First-principles data

| Compound | Symmetry | Case | Method | Remark | Result |
|---|---|---|---|---|---|
| Ni5Ge3(100) (C2) deposited on BaMg2Sb2(10-11) (P-3m1) | - | - | r2SCAN+rVV10 | - | shortest interatomic distance across the interface 2.44 angstrom; dipole-induced potential shift at the interface 1.55 eV |
| orthorhombic Sn2NpS4 | Cmmm, orthorhombic | - | r2SCAN+rVV10 | - | mean Bader effective charge QB of Np 2.01 e; mean Bader effective charge QB of Sn 1.09 e; mean Bader effective charge QB of S -1.05 e |
| orthorhombic PtLa4O8 | Cmmm, orthorhombic | (131) surface | r2SCAN+U+rVV10 | - | surface ionisation energy 5.4 eV |
| Nb2Se3 | P3m1 | - | r2SCAN+rVV10 | - | reflectivity (450 nm) 43 %; reflectivity (550 nm) 38 %; reflectivity (633 nm) 38 %; reflectivity (650 nm) 38 % |
| tetragonal InRuSc2 | P4/mmm, tetragonal | at p = 1.5 GPa | HSE06 | - | softest optical mode frequency at q = 0 (negative if unstable) 115.1 1/cm |
| rhombohedral CdMgTeSe | R3m, rhombohedral | - | r2SCAN + spin-orbit coupling | - | undoped electrical conductivity over relaxation time along the a axis at 900 K 0.0015 ×10¹⁸ per Ω m s; intrinsic σ/τ along c at 900 K 0.0011 ×10¹⁸ per Ω m s |
| Zn2OS | I-42d | - | r2SCAN + spin-orbit coupling | - | thermoelectric power of the undoped crystal at 900 K -780 μV/K |
| monoclinic Al4P6S18 | C2, monoclinic | - | r2SCAN+rVV10 | - | average vibrational frequency of the aluminum atoms 260 1/cm; average vibrational frequency of the phosphorus atoms 418 1/cm; average vibrational frequency of the sulfur atoms 258 1/cm |
| tetragonal SnPt5Si | P4/mmm, tetragonal | (100) surface, Pt3Si termination above Pt2Sn and, on the other side, Pt2Sn termination above Pt3Si | r2SCAN | - | mean surface energy γ 1.85 J m⁻²; average tensile surface stress (τ11 + τ22)/2 2.2 N/m |
| triclinic C22H20N6NiS4 | P-1, triclinic | - | HSE06 | - | calculated smallest direct band-gap energy Eg,dir 2.11 eV; calculated Eg^SOC 2.01 eV |
| tetragonal NiAu5As | P4/mmm, tetragonal | - | HSE12s | - | density of states N(E) averaged over approximately EF ± 0.4 eV 0.384 states/eV per atom |
| PdPtBi | C2/m | - | r2SCAN | - | resistivity–mean free path product along the worst axis 21.7 ×10⁻¹⁶ Ω m² |
| orthorhombic NiCoSi | Pnma, orthorhombic | - | MACE-MPA-0 (machine-learned potential) | - | E_f -0.5 eV atom⁻¹ |
| tetragonal C10H6Cl6N2Zn | P-4b2, tetragonal | - | r2SCAN+rVV10 | - | E above hull 228 meV per atom; cohesive energy Ec 4.65 eV atom⁻¹; mass per unit volume 2.14 g/cm3 |
| tetragonal AuMg3Ba4 | P4/mmm, tetragonal | - | r2SCAN | - | V/N 39 Å3/atom |
| triclinic VMnCl6 | P1, triclinic | - | r2SCAN+U+rVV10 | - | E_VBM − E_VBM(opposite spin) 1.04 eV; width of the fully spin-polarized energy window above the CBM 2.07 eV |
| orthorhombic VPtCs2S4 | Fddd, orthorhombic | - | r2SCAN+rVV10 | - | Bader volume averaged over Cs sites 36.7 Å^3; Bader volume averaged over Pt sites 23.1 Å^3; Bader volume averaged over V sites 9.7 Å^3; Bader volume averaged over S sites 30.3 Å^3 |
| trigonal InAg6Ba2 | P-3m1, trigonal | - | r2SCAN | - | unscreened Drude plasma frequency ħω_p 4.15 eV; energy of the lowest plasmon mode 7.93 eV; −ε1/ε2 at 633 nm 0.66; solar absorptance of an opaque sample 33 %; daylight transmittance of a 10 nm film 34 %; spectral width of the hyperbolic regime 0.00 eV |
| monoclinic GaAgBa2 | P21/m, monoclinic | - | r2SCAN | metallic, and in good metals electrons carry most of the heat | ratio of bulk modulus to shear modulus 2.68; longitudinal elastic wave velocity (vl) 2.67 km/s; shear sound velocity 1.33 km/s; mean sound velocity vm 1.50 km/s; Debye characteristic temperature 135 K; κL,min 0.27 W m-1 K-1 |
| orthorhombic Pt4NiV | Cmmm, orthorhombic | - | r2SCAN | - | magnetic moment 0.2 μB per atom |
| monoclinic HgBiF5 | C2/c, monoclinic | - | r2SCAN | - | E above hull 75 meV per atom; cohesive energy Ec 3.13 eV atom⁻¹; mass per unit volume 8.11 g/cm3; ΔHf (incl. SOC) -2.017 eV atom⁻¹ |
| tetragonal CuPt2Hf | P4/mmm, tetragonal | - | HSE06 | - | density of states N(E) averaged over approximately EF ± 0.2 eV 0.460 states/eV per atom; mean Fermi speed 4.657 10⁵ m/s |
| orthorhombic CuSr2F6 | Cmce, orthorhombic | - | r2SCAN+U | - | shear modulus of elasticity 31 GPa; elastic modulus 82 GPa |
| trigonal MoTe3O9 | P31c, trigonal | - | r2SCAN+rVV10, quasi-harmonic to first order | - | direction-averaged linear expansion coefficient αL(300 K) computed with the r2SCAN functional 11.8 ppm/°C; average linear thermal expansion coefficient from 300 to 1000 K calculated with r2SCAN 12.6 ppm/°C; mode-averaged Grüneisen parameter at room temperature calculated with the r²SCAN functional 0.79; constant-volume thermal pressure coefficient at room temperature from the r2SCAN functional 1.81 MPa/K; linear thermal expansion coefficient along the a axis at room temperature (r2SCAN) 10.1 ppm/°C; axial thermal expansivity along b at room temperature from r²SCAN 10.1 ppm/°C |
| trigonal W2CrK3O9 | P-3m1, trigonal | - | r2SCAN+U | - | V/N 12 Å3/atom |
| tetragonal Rb4SSe | P4/mmm, tetragonal | - | vdW-DF-cx | - | V/N 40 Å3/atom |
| Ag2In2GeSe6 | Cc | - | HSE06 + spin-orbit coupling | - | undoped thermopower S at 900 K with relaxation time inversely proportional to the DOS -736 μV/K |
| orthorhombic Cu2Cs2SSe | Amm2, orthorhombic | - | PBEsol | - | softest optical mode frequency at q = 0 (negative if unstable) 26.30 1/cm |
| monoclinic GaAlInAs2Sb | Cm, monoclinic | - | PBEsol+D3(BJ) | doubtful: it includes the strain energy of another functional's geometry | E_f -0.1 eV atom⁻¹ |
| triclinic Mo2Hg2O7 | P-1, triclinic | temp. 600 K | r2SCAN | - | κ-weighted median phonon group velocity for transport along the most conductive direction 1.9 km/s; median heat-carrier lifetime in the most thermally conductive direction 2.6 ps |
| Al(111) (Fm-3m)/InTaO4(110) (P2/c) interface | - | - | r2SCAN+rVV10 with HSE06 band edges | this method failed a lab check: a barrier's change between two metals on one substrate | φBn 0.745 eV; φBp 4.61 eV |
| tetragonal MoTa2Si2 | P4/mbm, tetragonal | - | r2SCAN | - | mass per unit volume 11.25 g/cm3; average nearest-neighbor distance 2.506 angstrom; lattice parameter a 6.552 angstrom; lattice constant c 3.536 angstrom; ⟨d⟩ from the Mo site to its 4 NNs 2.568 angstrom |